1. monoclinic BClBrI (P21/m), at 1 GPa: HSE06+BSE binding energy of the lowest direct exciton 2.027 eV, energy of the lowest bright exciton 3.425 eV
2. orthorhombic MgCaO2 (Pmmn): HSE06+BSE binding energy of the lowest direct exciton 0.675 eV, refractive index at 589 nm with excitons 1.915
3. β-beryllium monoxide, +1% uniaxial strain along [001]: HSE06+BSE binding energy of the lowest direct exciton 0.735 eV, refractive index at 589 nm with excitons 1.755; vs observed: unstrained BeO (bromellite (wurtzite type), P63mc): refractive index 1.719 (at 589 nm); unstrained BeO (wurtzite, P63mc): exciton binding energy 175 meV
4. α-CF4 (C2/c): G0W0+BSE binding energy of the lowest direct exciton 3.626 eV, energy of the lowest bright exciton 12.02 eV, refractive index at 589 nm with excitons 1.296
5. Al2HfO5 (C2/c): HSE06+BSE binding energy of the lowest direct exciton 0.819 eV, refractive index at 589 nm with excitons 1.974
6. HgGeSe (P21/m), (100) surface, 3.9 Å film: HSE06+BSE binding energy of the lowest direct exciton 0.662 eV
7. monoclinic C2H6Zn (P21/c), at 6 GPa: G0W0+BSE binding energy of the lowest direct exciton 0.796 eV, refractive index at 589 nm with excitons 2.001
8. β-barium fluorozirconate: G0W0+BSE binding energy of the lowest direct exciton 2.449 eV, energy of the lowest bright exciton 9.122 eV, refractive index at 589 nm with excitons 1.544